With r2SCAN with HSE06 band edges, we obtain for Ge on As's site in CaGa2As2 (P63/mmc) (in the growth that favours it most) a formation energy (charge 0, Fermi level at VBM) of -0.07 eV and a formation energy (charge -1, Fermi level at VBM) of -0.06 eV. Calculations on a Zn interstitial (Zn_i) in rutile zinc difluoride (P42/mnm) (in the growth that favours it most) with r2SCAN with HSE06 band edges yield a formation energy (charge +2, Fermi level at VBM) of -6.61 eV and a formation energy (charge 0, Fermi level at VBM) of 3.45 eV.